Calculated properties

Formula & Symmetry & Theory & Result \\
\hline
RhTi$_6$N$_4$ & Cmcm & r²SCAN & interband ε2 (3 eV) 11; interband ε2 (5 eV) 8.2 \\
Ba2RhPt3Ga4 & P-4m2 & r²SCAN & interband ε2 (3 eV) 8.5; interband ε2 (5 eV) 5.6 \\
Ag$_2$ZnAl$_2$ & C2/c & r²SCAN & interband ε2 (3 eV) 14; interband ε2 (5 eV) 2.3 \\
ZrCoSi3 & Cmmm & r²SCAN & interband ε2 (0.5 eV) 45; interband ε2 (0.75 eV) 32; interband ε2 (1 eV) 22; interband ε2 (1.25 eV) 19; interband ε2 (1.5 eV) 16; interband ε2 (2 eV) 19 \\
CeOs$_2$ & Fd$\bar{3}$m & r²SCAN & interband ε2 (0.5 eV) 132; interband ε2 (0.75 eV) 99; interband ε2 (1 eV) 97; interband ε2 (1.25 eV) 54; interband ε2 (1.5 eV) 46; interband ε2 (2 eV) 24 \\
Ti3FeNi2 & P4/mmm & r²SCAN & interband ε2 (0.5 eV) 65; interband ε2 (0.75 eV) 42; interband ε2 (1 eV) 27; interband ε2 (1.25 eV) 20; interband ε2 (1.5 eV) 17; interband ε2 (2 eV) 16 \\
FePdAu2 & P4/mmm & r²SCAN & interband ε2 (3 eV) 12; interband ε2 (5 eV) 5.6 \\
YIr$_3$Si$_2$ & P6/mmm & r²SCAN & interband ε2 (3 eV) 7.4; interband ε2 (5 eV) 7.3 \\
YCo3 & R-3m & r²SCAN & interband ε2 (0.5 eV) 77; interband ε2 (0.75 eV) 58; interband ε2 (1 eV) 40; interband ε2 (1.25 eV) 33; interband ε2 (1.5 eV) 30; interband ε2 (2 eV) 24 \\
BaPd2Si & Cmcm & r²SCAN & interband ε2 (0.5 eV) 39; interband ε2 (0.75 eV) 17; interband ε2 (1 eV) 17; interband ε2 (1.25 eV) 18; interband ε2 (1.5 eV) 15; interband ε2 (2 eV) 11 \\
Y5ScSe6 & C2/m & r²SCAN & interband ε2 (0.5 eV) 10; interband ε2 (0.75 eV) 4.1; interband ε2 (1 eV) 2.9; interband ε2 (1.25 eV) 2.5; interband ε2 (1.5 eV) 2.4; interband ε2 (2 eV) 2.0 \\
Li$_4$MgPt$_2$Al & P$\bar{4}$m2 & r²SCAN & interband ε2 (0.5 eV) 111; interband ε2 (0.75 eV) 68; interband ε2 (1 eV) 38; interband ε2 (1.25 eV) 29; interband ε2 (1.5 eV) 17; interband ε2 (2 eV) 10 \\
Ba$_4$RhAuZn$_2$ & P$\bar{6}$m2 & r2SCAN+rVV10 & interband ε2 (0.5 eV) 62; interband ε2 (0.75 eV) 34; interband ε2 (1 eV) 25; interband ε2 (1.25 eV) 28; interband ε2 (1.5 eV) 15; interband ε2 (2 eV) 9.8 \\
Mg$_2$Rh$_3$In$_3$ & Immm & r²SCAN & interband ε2 (0.5 eV) 47; interband ε2 (0.75 eV) 29; interband ε2 (1 eV) 22; interband ε2 (1.25 eV) 17; interband ε2 (1.5 eV) 15; interband ε2 (2 eV) 17 \\
Sc$_2$Zn$_5$Ga & Cmcm & r²SCAN & interband ε2 (3 eV) 13; interband ε2 (5 eV) 9.3 \\
VWCr$_2$ & F$\bar{4}$3m & r²SCAN & interband ε2 (0.5 eV) 52; interband ε2 (0.75 eV) 45; interband ε2 (1 eV) 26; interband ε2 (1.25 eV) 22; interband ε2 (1.5 eV) 32; interband ε2 (2 eV) 29 \\
hcp indium & - & r²SCAN & interband ε2 (0.5 eV) 71; interband ε2 (0.75 eV) 98; interband ε2 (1 eV) 52; interband ε2 (1.25 eV) 49; interband ε2 (1.5 eV) 28; interband ε2 (2 eV) 9.1 \\
La$_3$Cu$_4$Zn$_4$ & Immm & r²SCAN & interband ε2 (3 eV) 9.5; interband ε2 (5 eV) 5.6 \\
Zr4InAsN2 & P-6m2 & r²SCAN & interband ε2 (0.5 eV) 52; interband ε2 (0.75 eV) 41; interband ε2 (1 eV) 34; interband ε2 (1.25 eV) 28; interband ε2 (1.5 eV) 24; interband ε2 (2 eV) 21 \\
Pt$_2$AlCrO$_8$ & Immm & r²SCAN & interband ε2 (3 eV) 4.0; interband ε2 (5 eV) 6.1 \\
La$_2$AgSi$_2$ & P4/mbm & r²SCAN & interband ε2 (3 eV) 12; interband ε2 (5 eV) 8.2 \\
Ca2Pt4GaSn3 & P-4m2 & r²SCAN & interband ε2 (0.5 eV) 89; interband ε2 (0.75 eV) 62; interband ε2 (1 eV) 35; interband ε2 (1.25 eV) 24; interband ε2 (1.5 eV) 18; interband ε2 (2 eV) 11 \\
Cu2BS3 & Cmc21 & r²SCAN & interband ε2 (3 eV) 0.06; interband ε2 (5 eV) 7.1 \\
Tb$_3$ReB$_7$ & Cmcm & r²SCAN & interband ε2 (0.5 eV) 25; interband ε2 (0.75 eV) 18; interband ε2 (1 eV) 21; interband ε2 (1.25 eV) 18; interband ε2 (1.5 eV) 14; interband ε2 (2 eV) 13 \\
Zr$_4$Ni$_3$Rh & Pmm2 & r²SCAN & interband ε2 (3 eV) 17; interband ε2 (5 eV) 10 \\
TiMo & Cmmm & r²SCAN & interband ε2 (0.5 eV) 50; interband ε2 (0.75 eV) 61; interband ε2 (1 eV) 44; interband ε2 (1.25 eV) 34; interband ε2 (1.5 eV) 27; interband ε2 (2 eV) 26 \\
SrRhSn$_3$ & I4mm & r²SCAN & interband ε2 (3 eV) 11; interband ε2 (5 eV) 7.7 \\
Sc2Ir5P2 & P4/mmm & r²SCAN & interband ε2 (0.5 eV) 44; interband ε2 (0.75 eV) 21; interband ε2 (1 eV) 22; interband ε2 (1.25 eV) 22; interband ε2 (1.5 eV) 26; interband ε2 (2 eV) 32 \\
Rh$_2$IrCu & P4/mmm & r²SCAN & interband ε2 (0.5 eV) 166; interband ε2 (0.75 eV) 128; interband ε2 (1 eV) 110; interband ε2 (1.25 eV) 67; interband ε2 (1.5 eV) 51; interband ε2 (2 eV) 31 \\
CsBa$_2$Mn$_2$H$_{11}$ & I4/mmm & r²SCAN & interband ε2 (3 eV) 0.48; interband ε2 (5 eV) 2.2 \\
MgZrNi & Cmcm & r²SCAN & interband ε2 (3 eV) 13; interband ε2 (5 eV) 6.7 \\
Zr$_2$Pt$_2$Bi & P4/mbm & r²SCAN & interband ε2 (3 eV) 16; interband ε2 (5 eV) 11 \\